First-principles data

## As1 Bi1 K4 Rb2 (Amm2)
r2SCAN results
volume of the unit cell: 701.7 Å³
number of formula units Z: 2

## Si1 Te1 Y2 (C2/m)
TM results
cell volume (8 atoms): 211.5 Å³

## Ba2AuTl (P4/mmm)
r2SCAN results
cell volume V (4 atoms): 140.2 Å³

## Li2ZrWO6 (R3)
r2SCAN results
volume of the conventional unit cell (hexagonal axes, 30 atoms): 321.6 Å³

## Ag1 O2 Pd1 (Pmmm)
MACE-MPA-0 (machine-learned potential) results
cell volume (4 atoms): 55.83 Å³
volume per atom: 13.96 Å³

## F2 O6 S2 Zn1 (P-3)
r2SCAN results
volume of the conventional unit cell (Z = 1): 149.2 Å³

## C24H12B2N4S4 (P-1)
r2SCAN+rVV10 results
unit cell volume (Z = 1): 554.8 Å³
volume per atom: 12.06 Å³

## B2 PdCu
MEAM (force field) results
unit-cell volume: 25.41 Å³
number of formula units Z: 1

## Al1 Ti1 W1 (Fmm2)
PET-MAD-S 1.6 (machine-learned potential) results
unit cell volume: 573.8 Å³
number of atoms in the cell: 36

## Al1 Au1 Mn3 O8 (Cm)
SevenNet-0 (machine-learned potential) results
remark: doubtful: it relaxed to a cell whose proportions differ from the given one's by over 8%
cell volume V: 306.5 Å³
number of formula units Z: 2

## In4 P1 Sb3 (Cm)
r2SCAN results
unit cell volume: 523.1 Å³
number of formula units Z: 2

## Ag2 Hg1 S4 Si1 (I-42m)
PBEsol results
unit cell volume (16 atoms): 347.3 Å³

## Al1 Ga1 O1 Sc6 (F-43m)
SCAN+rVV10 results
volume of the unit cell (Z = 4): 673.0 Å³

## Pb2 S1 Se1 (R-3m)
PET-MAD-S 1.6 (machine-learned potential) results
unit cell volume (hexagonal axes): 337.5 Å³
number of formula units Z: 3

## Ca2Co2Ge2C (C2/m)
HSE06 results
volume of the unit cell: 229.2 Å³
number of formula units Z: 2

## Be2 Se2 Te5 Zn5 (R3m)
PET-OMat-S (machine-learned potential) results
cell volume (hexagonal axes): 1090 Å³
number of atoms in the cell: 42

## L11 PtCu
r2SCAN results
unit-cell volume (hexagonal axes): 81.66 Å³
number of atoms in the cell: 6

## nickel monosilicide (Pmmn)
PBEsol results
unit-cell volume: 45.20 Å³
number of atoms in the cell: 4

## Mo3 Nb1 Ta1 (C2/m)
r2SCAN results
cell volume V (Z = 4): 328.8 Å³

## Al1 N2 Sc1 (Pmm2)
PET-OMat-S (machine-learned potential) results
unit cell volume (12 atoms): 121.1 Å³

## Ba1 Cu1 Se2 (I4/mmm)
r2SCAN results
volume of the conventional unit cell (Z = 4): 412.8 Å³

## Cu1 K1 S4 Y2 (C2/m)
r2SCAN results
unit cell volume (Z = 4): 736.3 Å³
volume per atom: 23.01 Å³

## chromium(III) oxyhydroxide (Cmc21)
r2SCAN+rVV10 results
conventional cell volume (Z = 4): 139.2 Å³

## Au1 Ba1 In2 K1 Pt3 Tl2 (Pm)
PBEsol results
unit-cell volume: 245.8 Å³
number of formula units Z: 1

## Y4N2Br5Cl (Cm)
r2SCAN+D3(BJ)-ATM results
unit cell volume (24 atoms): 596.8 Å³

## Al1 Au1 Nb6 (Pm-3)
PBEsol results
volume of the conventional unit cell: 137.5 Å³
number of atoms in the cell: 8
volume per atom: 17.18 Å³

## Gd1 Pd1 Sb1 (P63mc)
MACE-MPA-0 (machine-learned potential) results
unit-cell volume: 138.2 Å³
number of formula units Z: 2

## Ag3TlGa2Te6 (I-4)
PBEsol results
cell volume V: 1500 Å³
number of formula units Z: 4

## Ni2 P2 U1 (P4/nmm)
MACE-MPA-0 (machine-learned potential) results
conventional cell volume: 143.1 Å³
number of atoms in the cell: 10

## Al1 Be1 Ge1 N3 (P-421m)
HSEsol results
unit cell volume (Z = 4): 227.0 Å³

## Co4Ga3Ge (P4/mmm)
SevenNet-l3i5 (machine-learned potential) results
unit-cell volume: 96.74 Å³
number of formula units Z: 1
volume per atom: 12.09 Å³

## lithium chloride (F-43m)
PBEsol results
cell volume V: 161.1 Å³
number of atoms in the cell: 8